Crystal & Space group & Method & Remark & Bulk over shear modulus & Longitudinal sound speed [km/s] & Transverse sound speed [km/s] & Mean sound speed [km/s] & Debye temperature [K] & Minimum lattice thermal conductivity [W/(m K)] \\
\hline
cubic gold chromium selenide (AuCr₂Se₄) & Fd3̄m & DFT (r2SCAN) & metallic, and in good metals electrons carry most of the heat & 4.30 & 3.91 & 1.65 & 1.86 & 200 & 0.52 \\
tetragonal lanthanum gold silicide (La₅AuSi₂) & I4/mcm & DFT (r2SCAN) & metallic, and in good metals electrons carry most of the heat & 3.14 & 3.26 & 1.54 & 1.73 & 168 & 0.37 \\